Calculated properties

| Compound | Functional | Remark | Vibrational entropy (300 K) [k_B per atom] | Zero-point energy [meV atom⁻¹] |
|---|---|---|---|---|
| amorphous B₂O₃–Y₂O₃–SiO₂ (59.1 mol% B₂O₃, 14.8 mol% Y₂O₃, 26.1 mol% SiO₂) | r2SCAN+rVV10 | a learned potential made the glass | 1.70 | 115 |
| amorphous Co₆₂Si₁₀B₂₈ (at.%) | r2SCAN | a learned potential made the glass | 2.62 | 57.0 |
| amorphous Fe₇₄Zr₁₃Co₆Si₇ (at.%) | r2SCAN | a learned potential made the glass; some cells are partly ordered | 3.63 | 36.4 |
| amorphous Ge21As20S59 | r2SCAN+rVV10 | a learned potential made the glass | 3.84 | 40.1 |